Within PET-OMAD-S (machine-learned potential), Ta3ZrW2 (P4/mmm, no. 123) (+3% uniaxial strain along [001], other dimensions held) is found to have a frequency of the lowest Γ-point optical mode (negative values denote imaginary frequencies) of 60.83 cm⁻¹.
MgLaPtIn3 (Pmma, no. 51) was studied in LDA, where its mean density of states in a window of roughly ±0.4 eV centred on EF equals 0.386 states/eV per atom.
Within r2SCAN, BaCa2Ag9 (R-3m, no. 166) is found to have a bare Drude plasma energy of 3.92 eV, a lowest unscreened intraband plasma energy over electric-field directions of 3.59 eV, a lowest plasmon energy of 8.09 eV, a negative of the ratio of the real to the imaginary part of the permittivity at 633 nm of 2.2, a solar energy absorption of an opaque layer of 22 % and a light transmittance τv of a 10 nm layer of 51 %.
Within r2SCAN, NaSmGeO4 (Pnma) is found to have an EFG Vzz (Na) of 1.16 ×10²¹ V/m², a ηQ(Na) of 0.30, a modulus of the sodium nuclear quadrupole coupling e²Qq/h of 2.92 MHz, a frequency of the uppermost Na NQR line of 1.48 MHz, an EFG Vzz (Ge) of -6.21 ×10²¹ V/m² and a ηQ(Ge) of 0.97.
Within r2SCAN, BaBi2Al4O12 (I4/m, no. 87) (at 600 K) is found to have a 50% thermal conductivity accumulation frequency of 48 cm⁻¹ and a 90% thermal conductivity accumulation frequency of 237 cm⁻¹.
Within r2SCAN, Mn2Ru (Cmcm, no. 63) is found to have a CIE L* of 81, a CIELAB red-green coordinate a* of 0.00, a color parameter b* of 1 and a C* of 1.
As substituting for Te (next to 1 In and 2 Sb) in a sheet of BiInSb2Te6 (1 in 12) was studied in MS2 (remark: doubtful), where its workfunction equals 5.2 eV.
Y3IrPd2Sn3 (P-62m) was studied in r2SCAN, where its average Bader charge of Y equals 1.70 e, its average Bader charge of Ir equals -1.61 e, its average Bader charge of Pd equals -1.49 e and its average Bader charge of Sn equals -0.17 e.